Calculated properties

BiCrO₄ in Fddd by r²SCAN+U => calculated band gap with spin-orbit coupling 0.00 eV
o-HfO₂ in Pca2₁, Si_Hf by r²SCAN with HSE06 band edges (remark: further charges may be stable) => zero phonon line (hole capture at charge -1) 4.74 eV, relaxation energy (hole capture at charge -1) 2.06 eV, mean phonon energy (hole capture at charge -1) 49 meV, lower bound on the Huang Rhys factor (hole capture at charge -1) 42.0, classical barrier to nonradiative capture (hole capture at charge -1) 0.87 eV, emission peak if radiative (hole capture at charge -1) 2.68 eV
chalcopyrite CuGaS<sub>2</sub> in I-42d, no. 122, Cu-site Tm by r²SCAN with HSE06 band edges (remark: further charges may be stable) => zero phonon line (hole capture at charge 0) 1.42 eV, relaxation energy (hole capture at charge 0) 0.56 eV, mean phonon energy (hole capture at charge 0) 24 meV, lower bound on the Huang Rhys factor (hole capture at charge 0) 23.7, classical barrier to nonradiative capture (hole capture at charge 0) 0.33 eV, emission peak if radiative (hole capture at charge 0) 0.86 eV
wolframite-type InVO₄ in P2/c, Vac_In, under the most favorable growth conditions for the defect by r²SCAN with HSE06 band edges => formation energy with Fermi level in mid gap 4.00 eV
Cu₆BSn₂ in Fm3̄m by HSE06 (remark: without LO-TO splitting) => highest zone-center phonon frequency 493 cm-1
MgIr₄Ga₃ in P4/mmm by r2SCAN => calculated band gap 0.00 eV
1T-PtS2 in P-3m1 by HSE06+D3(BJ) (remark: doubtful: it relaxed to a cell whose proportions differ from the given one's by over 8%) => calculated band gap 0.58 eV; vs experiment: band gap = 0.95 eV
huanghoite (BaCe(CO₃)₂F) by r²SCAN+U => formation energy -2.79 eV/atom
ordered In₀.₅Al₀.₅As₀.₂₅P₀.₇₅ in P3m1 by r2SCAN => lowest optical phonon at the zone centre (negative if imaginary) 45.11 cm⁻¹
Sc₂RhPt₃Si₄ in P4̄m2 by r2SCAN => mean Bader charge (Sc) 1.68 e, mean Bader charge (Rh) -0.88 e, mean Bader charge (Pt) -2.22 e, mean Bader charge (Si) 1.05 e
LaNiRhSnAs in P4/nmm by r2SCAN => states at the Fermi level per eV per atom of its element (La 5d) 0.86, states at the Fermi level per eV per atom of its element (La 4f) 0.10, states at the Fermi level per eV per atom of its element (Ni 3d) 0.87, states at the Fermi level per eV per atom of its element (Rh 4d) 0.65, states at the Fermi level per eV per atom of its element (Sn 5s) 0.042, states at the Fermi level per eV per atom of its element (Sn 5p) 0.44
ZrTaSi in I4/mmm by r2SCAN (remark: without LO-TO splitting) => highest zone-center phonon frequency 352 cm-1
Bi2Mg4O9 in P-3c1 by r2SCAN => shear modulus 77 GPa, Young's modulus 195 GPa
Ba₃Zn₅In₂O₁₁ in F4̄3m, holes by r²SCAN + spin-orbit coupling (remark: The holes are so heavy that they may hop rather than move in bands, which the calculation assumes) => Seebeck coefficient at 900 K (doping 1e+18 per cm³) 833 μV/K, Seebeck coefficient at 900 K (doping 1e+19 per cm³) 635 μV/K, Seebeck coefficient at 900 K (doping 1e+20 per cm³) 436 μV/K, Seebeck coefficient at 900 K (doping 1e+21 per cm³) 237 μV/K
CeNpO2Te in I4mm by r2SCAN => electron density of states mass 5.1 m_e, effective density of conduction states at 300 K 2.9e+20 per cm³, distance to the next conduction band of its spin 0.08 eV, hole mass 9.1 m_e, hole density of states mass 6.4 m_e, effective density of valence states at 300 K 4e+20 per cm³
CaEuH₂Br₂ in P4mm by r²SCAN shifted to the HSE06 gap => refractive index at long wavelengths 1.94, electronic permittivity 3.77, refractive index at 589 nm 2.01, birefringence at long wavelengths 0.039, birefringence at 589 nm 0.050, Abbe number 14
Mg₃HfAu₄ in P4/mmm by r2SCAN => net magnetic moment 0.00 μB/atom
La2ZnGa in P4/mmm by r2SCAN => shear modulus 25.7 GPa, Young's modulus 65.9 GPa, Poisson ratio 0.28, density 6.42 g/cm³, hydrostatic bulk modulus 50.9 GPa, universal anisotropy index 0.75
YbIrF₇ in P2₁ by r2SCAN => energy above hull 0.0 meV/atom, cohesive energy 4.45 eV/atom, density 6.61 g/cm³, formation energy with spin-orbit coupling -2.785 eV/atom
InGaZnO4 in P2/m, Al on Ga's site next to a vacancy of Zn, an ordered alloy by r2SCAN (remark: the host may rearrange around Al_Ga–v_Zn(+1); a lower state of Al_Ga–v_Zn(+1) may be missing; the host may rearrange around Al_Ga–v_Zn(0); Al_Ga–v_Zn can rearrange into a lower defect) => metastable transition level above valence band (+1/0) 0.02 eV
C₁₀H₁₅As₅Cu₂FeI₂ in P1̄ by r²SCAN+rVV10 => calculated least direct gap with spin-orbit coupling 1.72 eV
amorphous Si80Sc20 oxynitride with 22% N by r2SCAN (remark: a learned potential made the glass) => calculated gap with tail states 3.312 eV
PmCrWO6 in P-31c by r²SCAN+U => effective density of valence states at 300 K 5.9e+20 per cm³, distance to the next valence band of its spin 0.00 eV, distance to the valence top of the other spin 1.35 eV
Y₄Al₂O in I4/mmm by r2SCAN => phonon-limited resistivity at 300 K along the best direction in r2SCAN, with any correction for spin-orbit coupling 85.80 μΩ cm